Computed values

Mg$_{3}$H$_{4}$O (#156)
functional: r2SCAN+rVV10
cell volume per atom: 10.5 A^3/atom